compound, space group, theory, result
cubic InSb(110)/monoclinic BiO2(11-1) interface, -, r2SCAN+rVV10 with HSE06 band edges, valence band offset (InSb relative to BiO2) 1.80 eV; conduction band offset (InSb relative to BiO2) -0.42 eV
zirconium nickel nitride Zr2NiN, "Cmcm, orthorhombic", r2SCAN meta-GGA, absolute value of eQV_zz/h at the nitrogen nucleus 0.620 MHz; max. NQR freq. (N) 0.554 MHz